Simulation summary

BiTh2N2 in I4/mmm was studied in r²SCAN, where its compression modulus equals 73 GPa.